TlCaO2Cl in P21/m; r²SCAN; average volume per atom: 21.2 Å³ per atom
2H-WSe2, complex of molybdenum at the tungsten position and a vacancy on the tungsten sublattice; r²SCAN; (0/−) thermodynamic transition level above the valence band edge: 0.28 eV; (−/2−) thermodynamic transition level above the valence band edge: 0.71 eV; (2−/3−) thermodynamic transition level above the valence band edge: 1.14 eV
Sr2Ge2S5 in P21/c; r²SCAN; electron effective mass at 17° from c*: 0.55 m₀; electron effective mass along b: 1.1 m₀; conduction-band effective mass at 17° from the a axis: 2.1 m₀
MoW3O12 in P4; r²SCAN; average electron effective mass: 0.28 m₀